Calculated properties

DFT-PBEsol gives Sc4Co3Ga (P4/mmm) a cell volume V of 124.0 Å³, a number of atoms in the cell of 8 and a volume per atom of 15.50 Å³. DFT-PBEsol predicts that ordered In$_{0.5}$Ga$_{0.5}$ScO$_3$ (R3, #146) has a conventional cell volume (hexagonal axes, 30 atoms) of 341.4 Å³. EAM (force field) gives Ti$_3$Al$_5$ (Pmmm, #47) a unit cell volume of 133.1 Å³ and a number of formula units Z of 1. r²SCAN+rVV10 predicts that GaSnBr$_5$ (Cc, #9) has a volume of the unit cell (28 atoms) of 965.2 Å³. DFT-r2SCAN gives La$_3$Tc$_2$O$_{10}$ (C2/m, #12) a unit cell volume of 397.5 Å³ and a number of formula units Z of 2. HSE06+D3 predicts that AsCF5N2OTe2 (#14) has a volume of the conventional unit cell of 809.2 Å³ and a number of formula units Z of 4. MACE-MPA-0 (machine-learned potential) gives T′-La-438 a unit-cell volume (Z = 2) of 431.4 Å³ and a volume per atom of 14.38 Å³. DFT-HSE06 gives Co4AgSn5 (P4/mmm) (remark: doubtful) a unit-cell volume (Z = 1) of 196.8 Å³. MACE-MPA-0 (machine-learned potential) gives cubic monostrontium ruthenate (Pm-3m, #221) a cell volume V of 63.10 Å³ and a number of atoms in the cell of 5. r²SCAN+SOC predicts that SiGe (P6$_3$mc, #186) has a unit-cell volume of 170.3 Å³ and a number of formula units Z of 4. r²SCAN-L gives Bi6Cu3S10I (Pnma) a volume of the unit cell (Z = 4) of 1946 Å³ and a volume per atom of 24.33 Å³. r²SCAN+U predicts that NaLa2SbO6 (P21/c) has a volume of the conventional unit cell (20 atoms) of 277.2 Å³. vdW-DF3-opt2 predicts that LiDyS$_2$ (R-3m, #166) has a unit cell volume (hexagonal axes, Z = 6) of 480.0 Å³. DFT-PBEsol predicts that LaLuO3 (Pnma) has a volume of the unit cell of 287.0 Å³, a number of atoms in the cell of 20 and a volume per atom of 14.35 Å³. DFT-PBEsol gives ordered Y$_2$In$_{0.5}$Ga$_{0.5}$N (P-6m2, #187) a unit-cell volume (8 atoms) of 159.5 Å³. DFT (LDA) predicts that Ca$_2$IrRhZn$_4$ (Amm2, #38) has a volume of the unit cell of 273.5 Å³ and a number of atoms in the cell of 16.